DFT results

Formula	Symmetry	Theory	Result
Sc4Bi3Te	Cmmm	r²SCAN+rVV10	vibrational free energy at 50 K 24 meV/atom; vibrational free energy at 100 K 18 meV/atom; vibrational free energy at 200 K -7 meV/atom; vibrational free energy at 298 K -43 meV/atom; vibrational free energy at 600 K -196 meV/atom; vibrational free energy at 1000 K -460 meV/atom
CrMn4Co10Ge5	R-3m	DFT (r2SCAN)	Cr 3d PDOS at E_F (states/eV/Cr atom) 0.77; Mn 3d PDOS at E_F (states/eV/Mn atom) 0.32; Co 3d PDOS at E_F (states/eV/Co atom) 0.27; Ge 4s PDOS at E_F (states/eV/Ge atom) 0.024; Ge 4p PDOS at E_F (states/eV/Ge atom) 0.14